{"compound": "trirutile cobalt antimonate", "method": "BEEF-vdW", "remark": "in its own antiferromagnetic order", "magnetic moment [μB per formula unit]": 0.00}
{"compound": "Sc3CoSi2", "space_group": "Pnma", "method": "r²SCAN", "remark": "the magnetic order is undecided", "total spin moment per formula unit [μB]": 0.17}
{"compound": "tetragonal AlAgTi₂", "space_group": "P4/mmm", "method": "r²SCAN", "remark": "the magnetic order is undecided", "magnetic moment per formula unit [μB]": 2.05}
{"compound": "orthorhombic InNaTe₂", "space_group": "Ibam", "method": "HSE06", "net moment per formula unit [μB]": 0.00}
{"compound": "tetragonal CoCs₃Br₅", "space_group": "I4/mcm", "method": "r²SCAN", "net moment [μB/formula unit]": 3.00}
{"compound": "tetragonal VNa₃Se₄", "space_group": "I4̄2d", "method": "r²SCAN+rVV10", "total magnetic moment [μB/formula unit]": 0.00}
{"compound": "cubic AlMn₃C", "space_group": "Pm3̄m", "method": "PBEsol", "remark": "other calculations of this phase find no net moment", "total magnetic moment per formula unit [μB]": 3.77}
{"compound": "NbTiV2O8", "space_group": "Pm", "method": "r²SCAN", "remark": "another spin order may be lower", "magnetic moment per formula unit [μB]": 3.00}
{"compound": "tetragonal Zr₂As₃Se", "space_group": "P4/nmm", "method": "r²SCAN", "magnetic moment [μB per formula unit]": 0.00}
{"compound": "body-centered tetragonal niobium dioxide", "space_group": "I4₁/a", "method": "HSE06", "total magnetic moment [μB per formula unit]": 0.00}
{"compound": "cubic GaCr₃", "space_group": "Fm3̄m", "method": "HSE06", "total magnetization [μB per formula unit]": 3.17}
{"compound": "orthorhombic YLuS₃", "space_group": "Imm2", "method": "r²SCAN+rVV10", "magnetic moment [μB/formula unit]": 0.00}
{"compound": "CsBaBiWO6", "space_group": "F-43m", "method": "r²SCAN", "magnetic moment per formula unit [μB]": 0.00}
{"compound": "trigonal AgRuTaO₆", "space_group": "P312", "method": "r²SCAN", "total spin moment [μB per formula unit]": 2.00}
{"compound": "tetragonal Ga₂Au₂Ce", "space_group": "I4/mmm", "method": "OFR2", "remark": "doubtful; another spin order may be lower", "magnetic moment [μB/formula unit]": 0.96}
{"compound": "tetragonal AlNi₉Zr₂", "space_group": "P4/mmm", "method": "r²SCAN", "magnetic moment [μB per formula unit]": 0.45}
{"compound": "hexagonal GaAuMn", "space_group": "P6₃/mmc", "method": "MS-PBEl", "remark": "other calculations of this phase find no net moment", "net moment per formula unit [μB]": 3.80}
{"compound": "Cd3SiO5", "space_group": "P4/nmm", "method": "r²SCAN", "magnetic moment [μB/formula unit]": 0.00}
{"compound": "BaAgHTe", "space_group": "P3m1", "method": "HSE06", "total magnetic moment [μB per formula unit]": 0.00}
{"compound": "orthorhombic OsLi₃O₄", "space_group": "Cmmm", "method": "r²SCAN", "total spin moment [μB per formula unit]": 0.00}
{"compound": "powellite (calcium molybdate)", "method": "r²SCAN+rVV10", "magnetic moment [μB/formula unit]": 0.00}
{"compound": "Ti3Mn6Al2Ge2", "space_group": "R-3m", "method": "PBEsol", "remark": "the magnetic order is undecided", "net moment per formula unit [μB]": 3.95}
{"compound": "rhombohedral Ag₃₁CuS₈O₃₂Te₈", "space_group": "R3", "method": "r²SCAN", "net moment per formula unit [μB]": 0.00}
{"compound": "CaSi4O9", "space_group": "P-6c2", "method": "r²SCAN", "magnetic moment per formula unit [μB]": 0.00}
{"compound": "tetragonal Re₃NbTa₄", "space_group": "P4/mmm", "method": "PBEsol", "net magnetic moment [μB/formula unit]": 0.00}
{"compound": "tetragonal MnNaK₂F₆", "space_group": "P4/mnc", "method": "r²SCAN+U", "remark": "the magnetic order is undecided", "magnetic moment [μB per formula unit]": 4.0}
{"compound": "hexagonal VAlEu₃S₇", "space_group": "P6₃", "method": "r²SCAN", "magnetic moment [μB per formula unit]": 21.0}
{"compound": "orthorhombic MnCu₂SiS₄", "space_group": "Pmn2₁", "method": "LDA", "remark": "other calculations of this phase find no net moment", "total spin moment [μB per formula unit]": 5.00}
{"compound": "tetragonal MnRbCs₂F₇", "space_group": "P4/mbm", "method": "PBE+U", "remark": "another spin order may be lower", "magnetic moment per formula unit [μB]": 3.00}
{"compound": "tetragonal NiPd₅", "space_group": "P4/mmm", "method": "vdW-DF-cx", "total magnetic moment [μB/formula unit]": 2.29}
{"compound": "hexagonal WFe₂Mn₃O₉", "space_group": "P6₃cm", "method": "r²SCAN", "total magnetic moment [μB/formula unit]": 5.00}
{"compound": "K3Mn2Br2F5", "space_group": "I4/mmm", "method": "r²SCAN+U", "net magnetic moment [μB/formula unit]": 0.00}